Simulation summary

monoclinic strontium rhodium germanide (SrRh2Ge4) [P2_1/c, No. 14] by DFT (r2SCAN) → cell volume 522.8 Å³, number of formula units Z 4, volume per atom 18.67 Å³
tetragonal Ti4CN [I-4m2, No. 119] by PET-OMAD-S (machine-learned potential) → cell volume 152.8 Å³, number of formula units Z 2
orthorhombic Ni6RhCu intermetallic [Fmmm, No. 69] by DFT (r2SCAN) → cell volume (Z = 4) 356.5 Å³
hexagonal lanthanum niobium boride (LaNbB4) [P6/mmm, No. 191] by DFT (r2SCAN) → cell volume V (6 atoms) 67.38 Å³
tetragonal Ru2Pd2SbAs [P-4m2, No. 115] by r²SCAN+SOC → volume of the conventional unit cell 103.0 Å³, number of formula units Z 1
EuMnGaAl2 [Pnma] by PBE+U → unit cell volume 395.8 Å³, number of atoms in the cell 20
BaTiSb2 [Cmcm] by OFR2 → unit-cell volume (16 atoms) 489.7 Å³, volume per atom 30.61 Å³
tetragonal In4Sn3Pb intermetallic [I-42m, No. 121] by DFT (PBEsol) → cell volume (Z = 2) 433.3 Å³
tetragonal zirconium cobalt silicide (ZrCoSi) [P4/nmm, No. 129] by DFT (r2SCAN) → cell volume (6 atoms) 89.70 Å³
TaCuCo2 [P4/mmm] by DFT (PBE) → unit cell volume (Z = 1) 49.81 Å³
hcp Cu [P6_3/mmc, No. 194] by DFT (PBEsol) → cell volume (2 atoms) 22.94 Å³, volume per atom 11.47 Å³
trigonal Rb2TeO3 [P-3, No. 147] by DFT (r2SCAN) → conventional cell volume (12 atoms) 275.3 Å³
Cs2CuNbSe4 [Fddd] by MACE-MPA-0 (machine-learned potential) → unit cell volume (Z = 8) 2311 Å³
rhombohedral In(OH)3 [R-3, No. 148] by r²SCAN+rVV10 → cell volume V (hexagonal axes, 84 atoms) 751.8 Å³
tetragonal SrMnSn intermetallic [P4/nmm, No. 129] by DFT (r2SCAN) (remark: not the ground state) → unit cell volume 171.9 Å³, number of atoms in the cell 6, volume per atom 28.65 Å³
Ga2AlP2As [Imm2] by mBEEF → cell volume (12 atoms) 254.4 Å³
trigonal cadmium zinc selenide (Cd2ZnSe3) [P31m, No. 157] by PET-OMAD-S (machine-learned potential) → unit cell volume (Z = 2) 313.3 Å³
cubic zinc germanide (Zn3Ge) [Pm-3m, No. 221] by DFT (r2SCAN) → cell volume V 62.32 Å³, number of atoms in the cell 4
monoclinic Ga2Al6N6AsP [Cm, No. 8] by MACE-MPA-0 (machine-learned potential) → volume of the conventional unit cell 423.3 Å³, number of formula units Z 2
tetragonal lanthanum yttrium lithium sulfide (LaY4LiS8) [I-4, No. 82] by DFT (PBEsol) → unit cell volume (Z = 2) 563.9 Å³
orthorhombic lanthanum copper gold germanide (LaCuAuGe2) [F222, No. 22] by HSEsol → unit cell volume (20 atoms) 379.2 Å³
rhombohedral In3Al2N2P3 [R3m, No. 160] by DFT (r2SCAN) → cell volume (hexagonal axes, Z = 3) 578.1 Å³, volume per atom 19.27 Å³
tetragonal PdInAgCu intermetallic [P4mm, No. 99] by DFT (r2SCAN) → unit cell volume 65.31 Å³, number of atoms in the cell 4
trigonal hafnium tungsten aluminum carbide (Hf3W3Al2C4) [P-3m1, No. 164] by PET-OMat-S (machine-learned potential) → volume of the conventional unit cell (Z = 1) 164.1 Å³, volume per atom 13.67 Å³
orthorhombic potassium lithium titanium oxide (KLi3TiO4) [Fmm2, No. 42] by r²SCANh → unit cell volume 435.6 Å³, number of formula units Z 4, volume per atom 12.10 Å³
Au3In3Sn [R-3] by PET-OMat-S (machine-learned potential) → cell volume V (hexagonal axes, Z = 6) 1076 Å³
triclinic Au2Si3Bi [P-1, No. 2] by DFT (r2SCAN) → unit cell volume 1603 Å³, number of formula units Z 12, volume per atom 22.27 Å³
trigonal rubidium gold selenide (RbAu3Se2) [P-3m1, No. 164] by HSEsol → unit cell volume (Z = 1) 175.3 Å³
monoclinic ZrPtS2Se2 [Pm, No. 6] by r²SCAN+D3(BJ) → cell volume (Z = 1) 132.0 Å³
hexagonal YAlGa intermetallic [P-6m2, No. 187] by PET-OMat-S (machine-learned potential) → volume of the conventional unit cell (Z = 1) 62.33 Å³
monoclinic niobium manganese aluminum carbide (Nb2Mn4Al3C3) [C2/c, No. 15] by DFT (r2SCAN) → unit cell volume 576.5 Å³, number of formula units Z 4, volume per atom 12.01 Å³
cubic PaScTc2 intermetallic [Fm-3m, No. 225] by r²SCAN+rVV10 → unit-cell volume 290.7 Å³, number of formula units Z 4, volume per atom 18.17 Å³